monoclinic PdSeBr (space group C2/m)
functional: r²SCAN+rVV10
unit-cell volume: 290.7 Å³
number of formula units Z: 4
volume per atom: 24.22 Å³